Compound & Symmetry & Theory & Result \\
\hline
BaY$_{2}$F$_{8}$ (BYF) & C2/m & r2SCAN meta-GGA & rms atomic displacement of barium per Cartesian direction at 0 K 0.038 Å; rms atomic displacement of yttrium per Cartesian direction at 0 K 0.035 Å; rms atomic displacement of fluorine per Cartesian direction at 0 K 0.063 Å \\
NaSnN & P6$_{3}$mc & r²SCAN+rVV10 & rms atomic displacement of sodium per Cartesian direction at 0 K 0.065 Å; rms atomic displacement of tin per Cartesian direction at 0 K 0.035 Å; rms atomic displacement of nitrogen per Cartesian direction at 0 K 0.057 Å \\